Computed values

HSE06 hybrid DFT run on Ag1 Cu1 Sn1 Y2 (space group Amm2) finished: lowest zone-center optical phonon frequency (negative if imaginary) = 68.00 cm^-1
DFT (PBEsol) run on Cu2 Ir1 Ni1 (space group P4mm) finished: lowest zone-center optical phonon frequency (negative if imaginary) = 115.1 cm^-1, phonon contribution to the basal-plane electrical resistivity at 300 K = 13.30 μΩ cm, e-ph resistivity at 300 K (I ∥ c) = 22.86 μΩ cm, total EPC strength λ = 0.333, electron mean free path λ (300 K) = 5.941 nm